First-principles data

## rhombohedral CuGaO2(01-12)/orthorhombic RuP2(101)
r²SCAN+rVV10 results
work of separation per unit area: 1.32 J m-2
shortest film–substrate distance: 1.78 angstrom
dipole-induced potential shift at the interface: -0.27 eV

## orthorhombic Ba2FeSbS5 (Pnma)
r²SCAN+rVV10 results
highest magnetic moment on any atom: 3.46 Bohr magnetons
magnetization: 0.00 T
lowest energy among non-FM spin configurations, referenced to FM: -15 meV per magnetic atom

## triclinic Hf3PtSe8 (P-1), P-1 order
PET-OMAD-S+D3(BJ) (machine-learned potential) results
Voigt–Reuss–Hill shear modulus: 26.98 GPa
E_VRH: 67.46 GPa
frequency of the highest optical mode at Γ in the computed cell: 231.4 cm^-1
energy per atom referenced to the C2/m atomic arrangement: 20.13 meV atom⁻¹
polycrystalline Poisson's ratio ν (Hill average): 0.250

## monoclinic CdHg2SeTe2 (C2)
HSE06 results
volume per atom: 32.7 Å^3/atom